SrPdPt2O6 (Cmmm) by r2SCAN shifted to the HSE06 gap → RI at 589 nm (along a) 3.03, refractive index n$_b$ at 589 nm 3.06, refractive index n$_c$ at 589 nm 3.23
SrYAgSeS$_2$ (Cmcm, orthorhombic) by DFT (r2SCAN) → highest polar LO phonon frequency 287 cm⁻¹
Ba$_3$Sr$_3$As$_4$P$_2$ (P-62m, hexagonal) by r2SCAN+rVV10 and r2SCAN → Fröhlich coupling constant α for electrons 0.749, electron polaron binding energy 18 meV, effective mass of the electron polaron 0.25 m0, valence-band Fröhlich constant 1.22, polaron binding energy for holes 29 meV, polaron effective mass m$_p$* (holes) 1.0 m0
Sc4GaAlN6 (Amm2) by DFT (r2SCAN) → formation enthalpy -1.6 eV/atom
Ni6MnBi (R-3m), 2 + 2 superlattice by DFT (r2SCAN) → magnetization M 0.8 μB/atom
neodymium hydroxide (P6$_3$/m, hexagonal) by DFT (r2SCAN) → modulus of rigidity (G) 26.6 GPa, tensile modulus 71.0 GPa, ν 0.34, density 4.84 g/cm^3, bulk modulus (K) 70.6 GPa, A^U 0.73; vs expt.: density 4920 kg/m³ (hexagonal)
Pt2Ga (P63/mmc) by DFT (r2SCAN) → density of states at the Fermi level with spin-orbit coupling 0.24 per eV per atom
Sr$_2$AgZn (Fm-3m, cubic) by DFT-LDA → frequency of the lowest Γ-point optical mode (negative values denote imaginary frequencies) 65.76 cm⁻¹
La$_4$PtN$_2$Te$_2$ (C2/m, monoclinic) by r2SCAN+rVV10 → EFG V$_{zz}$ (N) -1.49 ×10²¹ V/m², electric field gradient asymmetry η at the nitrogen nucleus 0.84, magnitude of the N quadrupole coupling constant 0.735 MHz, maximum nitrogen nuclear quadrupole resonance (NQR) frequency 0.705 MHz, EFG V$_{zz}$ (Te) 3.85 ×10²¹ V/m², electric field gradient asymmetry η at the tellurium nucleus 0.13
CaLuF$_5$ (C2/c, monoclinic) by DFT (r2SCAN) → atomic volume 12 Å^3/atom
SrZrO$_3$/BaZrO$_3$ interface on BaZrO$_3$(001) by a dielectric-dependent hybrid + SOC (remark: this method failed a lab check: barrier for electrons) → CBO (second layer relative to the first layer) -0.424 eV
C$_{14}$H$_{11}$N$_2$O$_{11}$Tb (P-1, triclinic) by r2SCAN+rVV10 shifted to the HSE06 gap → n (λ = 589 nm, E at 23° to c) 1.56, principal refractive index at 589 nm (22° from a) 1.93, n (λ = 589 nm, E at 30° to b) 2.03